1. tetragonal TaO2(110)/grossite CaAl4O7(100): r2SCAN+rVV10 smallest cross-interface atomic separation 1.73 angstrom, interface dipole Δ 1.35 eV